{"formula": "amorphous Ge29Si21Te27Se23", "xc": "r2SCAN with HSE06's shift", "remark": "a learned potential made the glass; this method failed a lab check: Tauc gap, between like materials", "calculated Tauc gap [eV]": 0.898}
{"formula": "Mg2Ga13", "sg": "R-3m", "xc": "r²SCAN", "states at the Fermi level [per eV per atom]": 0.40}
{"formula": "Ti2Pt9Au", "sg": "P4/mmm", "xc": "r²SCAN", "formation energy [eV per atom]": -0.65}
{"formula": "AsHSe2", "sg": "P-1", "xc": "r2SCAN+rVV10", "hole mass (at 24° from [1−10]) [m_e]": 0.12, "hole mass (at 24° from a) [m_e]": 0.36, "hole mass (at 14° from c) [m_e]": 1.4}
{"formula": "In2AlN3", "sg": "P3m1", "xc": "r²SCAN", "electron effective mass [electron masses]": 0.12}
{"formula": "Hf5CrN6", "sg": "C2/m", "xc": "SevenNet-0 (machine-learned potential)", "remark": "not the ground state", "volume [Å³ per atom]": 11.3}
{"formula": "La5AsP4", "sg": "Immm", "xc": "r2SCAN+rVV10", "bulk modulus [GPa]": 77}
{"formula": "Cs2MgGe3Se8", "sg": "P212121", "xc": "AM05", "formation energy [eV per atom]": -0.72}
{"formula": "CsSb2F7", "sg": "C2/c", "xc": "r2SCAN shifted to the HSE06 gap", "onset of direct absorption at 1 per μm [eV]": 6.09, "calculated onset above band gap [eV]": 0.44, "onset of direct absorption at 10 per μm [eV]": 6.23, "direct absorption at 589 nm [per μm]": 0.00, "efficiency of an ideal solar cell 0.5 μm thick by direct absorption [%]": 0.0}
{"formula": "ordered GaTe0.25Se0.75", "sg": "P6_3mc", "case": "for T = 300 K", "xc": "r2SCAN+rVV10", "frequency below which heat is carried (50%) [cm-1]": 52, "frequency below which heat is carried (90%) [cm-1]": 89}
{"formula": "NaTaO3(01-18) surface", "sg": "R-3c", "xc": "r²SCAN", "surface ionization energy [eV]": 7.16}
{"formula": "BaAl4S7", "sg": "Pmn2_1", "case": "Al interstitial", "xc": "r2SCAN with HSE06 band edges", "remark": "further charges may be stable", "transition level above valence band (+3/+2) [eV]": 1.18, "transition level below conduction band (+3/+2) [eV]": 2.98, "transition level above valence band (+2/+1) [eV]": 2.19, "transition level below conduction band (+2/+1) [eV]": 1.96}
{"formula": "Ag2Al2TeSe3", "sg": "C2", "case": "N on Se's site, site 2b at 0 0.74 0.5, in the growth that favours it most", "xc": "r2SCAN+rVV10 with HSE06 band edges", "formation energy with Fermi level at valence band top (charge 0) [eV]": 3.22, "formation energy with Fermi level at valence band top (charge -1) [eV]": 3.31}
{"formula": "GdAuSnTe3", "sg": "Cmcm", "xc": "r2SCAN+rVV10", "band centre from the valence band top (filled shells, Sn 5s) [eV]": -6.53, "electrons per atom (filled shells, Sn 5p)": 1.8, "electrons per atom (filled shells, Te 5s)": 1.8, "band centre from the valence band top (filled shells, Te 5s) [eV]": -11.43, "electrons per atom (filled shells, Te 5p)": 4.4, "band centre from the valence band top (filled shells, Te 5p) [eV]": -2.86}
{"formula": "half-Heusler ZrRhBi", "xc": "r2SCAN with spin–orbit coupling", "valence split off energy [eV]": 0.31, "valence spin splitting [meV]": 0.00, "conduction spin splitting [meV]": 41, "conduction spin splitting coefficient α [eV Å]": 0.37}
{"formula": "HoAgSn", "sg": "P63mc", "xc": "r²SCAN", "resistivity times mean free path along worst axis [×10⁻¹⁶ Ω m²]": 133}
{"formula": "C30H30Dy2N2O16", "sg": "P-1", "xc": "r2SCAN+rVV10 shifted to the HSE06 gap", "refractive index at 589 nm (at 43° from c)": 1.73, "refractive index at 589 nm (nearly perpendicular to the bc plane)": 1.75, "refractive index at 589 nm (at 16° from b)": 1.79}
{"formula": "K2BaPtO4", "sg": "I-4m2", "xc": "PBEsol", "lowest optical phonon at the zone centre (negative if imaginary) [cm⁻¹]": 76.25}
{"formula": "C12H6Li2O4", "sg": "P2_1/c", "case": "S substitutional on O, Wyckoff 4e, x = 0.08, y = 0.04, z = 0.69, equilibrated with the competing phases the compound would decompose into", "xc": "r2SCAN+rVV10 with HSE06 band edges", "formation energy with Fermi level at valence band top (charge +1) [eV]": 1.36, "formation energy with Fermi level at valence band top (charge 0) [eV]": 1.02}
{"formula": "BaSrGeSe4", "sg": "P2_1/m", "xc": "r2SCAN+rVV10", "formation energy [eV per atom]": -1.56}
{"formula": "ZrPdIn2(110) surface", "sg": "P4/mmm", "case": "9.1 Å thick", "xc": "MVS", "work function [eV]": 4.17}
{"formula": "SrPt2SnSb", "sg": "P4/nmm", "xc": "r²SCAN", "nearest neighbours (Pt–Sb) [Å]": 2.63, "nearest neighbours (Pt–Sn) [Å]": 2.69, "nearest neighbours (Sr–Pt) [Å]": 3.49}
{"formula": "La2LuY3Bi6", "sg": "C2/m", "xc": "HSE06", "formation energy [eV per atom]": -1.16}
{"formula": "La2O", "sg": "P4/mmm", "xc": "RPA@r2SCAN", "remark": "doubtful: it includes the strain energy of another functional's geometry", "formation energy [eV per atom]": -1.92}